ZrMoN2 (P4/mmm) was studied in PBE, where its unit-cell volume equals 44.52 Å³, its number of formula units Z equals 1 and its volume per atom equals 11.13 Å³.